Simulation summary

According to DFT (r2SCAN), Hf5IrAl2 [I4/mcm] has a cell volume (32 atoms) of 639.0 Å³.

At the DFT (r2SCAN) level, MgPb3Sn2Te6 [P3m1] shows a cell volume (Z = 1) of 391.4 Å³ and a volume per atom of 32.61 Å³.

At the r2SCAN+rVV10 level, GaSb2Te2Cl4 [P-1] shows a cell volume of 2205 Å³, a number of formula units Z of 8 and a volume per atom of 30.63 Å³.

According to DFT-PBE, ZnMnO3 [R-3] has a cell volume (hexagonal axes) of 301.8 Å³ and a number of formula units Z of 6.

At the r2SCAN+D3(BJ) level, InAlTeSe2 [Cm] shows a cell volume of 555.4 Å³ and a number of atoms in the cell of 20.

According to vdW-DF2, ZrCl2 [Fmm2] has a cell volume of 285.9 Å³ and a number of formula units Z of 4.

According to SevenNet-l3i5 (machine-learned potential), Al2Ga2S5Se [C2] has a cell volume of 374.3 Å³, a number of formula units Z of 2 and a volume per atom of 18.72 Å³.

At the rVV10 level, orthorhombic GeS shows a cell volume (Z = 4) of 177.7 Å³.

According to r2SCAN+rVV10, Zn5Te3S2 [I-4m2] has a cell volume of 487.6 Å³ and a number of formula units Z of 2.

At the r2SCAN+U level, columbite MnNb2O6 shows a cell volume (Z = 4) of 425.2 Å³.

According to DFT (r2SCAN), MgAuGa [Pnma] has a cell volume (Z = 4) of 216.4 Å³.

According to DFT (LDA), ScInO3 [R-3] has a cell volume (hexagonal axes) of 353.3 Å³, a number of formula units Z of 6 and a volume per atom of 11.78 Å³.